Computed values

Zr2Ge [I4/mcm] by LDA → volume of the conventional unit cell 228.3 Å³, number of formula units Z 4
A15 Nb3Bi by HSE06 → volume of the conventional unit cell 150.9 Å³, number of atoms in the cell 8
Ga2SiTe5 [Pmmn] by r2SCAN+rVV10 → volume of the conventional unit cell 518.2 Å³, number of atoms in the cell 16
BaScSiF [P4/nmm] by vdW-DF3-opt2 → volume of the conventional unit cell (8 atoms) 197.2 Å³
Y3PtPd2In3 [P-62m] by MACE-MPA-0 (machine-learned potential) → volume of the conventional unit cell 201.6 Å³, number of atoms in the cell 9
GaAlAsBi [I212121] by MS2 → volume of the conventional unit cell (16 atoms) 428.1 Å³
alpha-quartz germanium oxide [P3221] by PBE → volume of the conventional unit cell (Z = 3) 129.3 Å³
In2Se2S [R-3m] by r2SCAN+rVV10 → volume of the conventional unit cell (hexagonal axes) 367.8 Å³, number of atoms in the cell 15
Sc4BiTe2Se [I4/mmm] by PBEsol → volume of the conventional unit cell 381.2 Å³, number of atoms in the cell 16
rutile (titania) by PBEsol → volume of the conventional unit cell 61.82 Å³, number of formula units Z 2
Gd2Hf4O11 [C222] by r2SCAN → volume of the conventional unit cell 422.3 Å³, number of formula units Z 2, volume per atom 12.42 Å³
MnCoSe2 [P-4m2] by rVV10 (remark: doubtful) → volume of the conventional unit cell (Z = 1) 78.98 Å³
In2Ga2AlP5 [F222] by GFN1-xTB (tight binding) → volume of the conventional unit cell 938.0 Å³, number of formula units Z 4
Sr3Mn2P4 [C2/c] by PBE → volume of the conventional unit cell (Z = 4) 851.0 Å³, volume per atom 23.64 Å³
Ac2SnTe4Se3 [Cmcm] by r2SCAN+rVV10 → volume of the conventional unit cell 1228 Å³, number of formula units Z 4, volume per atom 30.71 Å³
Al6P5As [C2] by PBEsol → volume of the conventional unit cell (Z = 2) 500.0 Å³